According to G0W0 from r2SCAN, with r2SCAN's spin-orbit correction, AlCdSbS (Pca2_1, no. 29) (light: sun, lifetime: 1, gap: G0W0, bands: semilocal) has a computed bandgap of the PV cell absorber of 2.04 eV.
According to rev-vdW-DF2, the (1 0 0) facet of intermetallic Nb6WRh (I4/mmm, no. 139) (d_slab = 11.4 Å) has an average DOS within approximately ±0.2 eV of the Fermi level of 1.030 states/eV per atom.
According to r2SCAN meta-GGA, CdZnS2 (cadmium zinc sulfide) (Pmc2_1, no. 26) has an ε_s of 8.8.
At the r2SCAN meta-GGA level, the (1 1 0) facet of intermetallic Ti3Pd2 (P4/mmm, no. 123) (d_slab = 8.0 Å) (remark: doubtful: two programs disagree under PBEsol) shows a net spin moment of 0.29 μ_B/atom.
At the DFT (PBEsol) level, Hg3SbS4 (P-43m, no. 215) shows an atomic volume of 27.4 Å³/atom.
At the r2SCAN meta-GGA level, monoclinic AgK2F4 (for T = 300 K) shows a lattice thermal conductivity along the a axis of 1.4 W/(m·K), a lattice contribution to the b-axis thermal conductivity of 1.2 W/(m·K) and a lattice thermal conductivity along the c axis of 1.2 W/(m·K).
According to r2SCAN meta-GGA, La2MgGe6 (lanthanum magnesium germanide) (C2/m, no. 12) has a formation enthalpy of -0.58 eV per atom.
At the r2SCAN+rVV10 level, Pmmn RuB2(110) on P63mc InN(11-20) (remark: this method failed a lab check: work of separation) shows an interfacial work of separation of 2.44 J/m^2.